Simulation summary

When orthorhombic KMnPuSe3 [Cmcm, #63] is calculated with r2SCAN+rVV10, the shortest Mn–Se bond length is 2.48 Å, the shortest Pu–Se bond length is 2.92 Å and the shortest K–Se bond length is 3.33 Å.
We ran r2SCAN+U on monoclinic Zn2Mn3O8 [C2/m, #12] and found that its shortest Mn–O bond length is 1.85 Å and its shortest Zn–O bond length is 1.94 Å.
We ran r2SCAN meta-GGA on tetragonal Y2MgRu5Si2 [P4/mbm, #127] and found that its shortest Ru–Si bond length is 2.36 Å, its shortest Mg–Ru bond length is 2.77 Å and its shortest Y–Si bond length is 2.81 Å.
We ran r2SCAN meta-GGA on tetragonal Mn2CoInN [P4/mmm, #123] and found that its shortest Mn–N bond length is 1.99 Å, its shortest Co–N bond length is 2.01 Å and its shortest Co–In bond length is 2.82 Å.
When triclinic C10H14CuN2O6Se [P-1, #2] is calculated with r2SCAN+rVV10, the shortest H–O bond length is 0.98 Å, the shortest H–C bond length is 1.08 Å, the shortest N–C bond length is 1.33 Å, the shortest O–Se bond length is 1.68 Å and the shortest Cu–O bond length is 1.93 Å.
We ran r2SCAN meta-GGA on monoclinic Cu4AuAl [C2/m, #12] and found that its Cu–Cu nearest-neighbor distance is 2.53 Å, its shortest Cu–Al bond length is 2.58 Å and its shortest Au–Al bond length is 2.65 Å.
When Ag3UCl8 [C222] is calculated with r2SCAN+U, the shortest Ag–Cl bond length is 2.44 Å and the shortest U–Cl bond length is 2.48 Å.
When Hf4GaBi [I422] is calculated with r2SCAN meta-GGA, the shortest Ga–Bi bond length is 2.74 Å and the Hf–Hf nearest-neighbor distance is 2.90 Å.
When orthorhombic Ti6GaC4 [Cmcm, #63] is calculated with r2SCAN meta-GGA, the shortest Ti–C bond length is 2.06 Å and the shortest Ti–Ga bond length is 2.58 Å.
We ran r2SCAN meta-GGA on tetragonal HoPaSi2O8 [I-4m2, #119] and found that its shortest Si–O bond length is 1.63 Å, its shortest Pa–O bond length is 2.25 Å and its shortest Ho–O bond length is 2.27 Å.
We ran r2SCAN meta-GGA on tetragonal RbTlCdF4 [I4mm, #107] and found that its shortest Cd–F bond length is 2.20 Å, its shortest Tl–F bond length is 2.60 Å and its shortest Rb–F bond length is 2.69 Å.
When orthorhombic Cs2HfTe3 [Cmcm, #63] is calculated with r2SCAN+rVV10, the shortest Hf–Te bond length is 2.68 Å and the shortest Cs–Te bond length is 3.79 Å.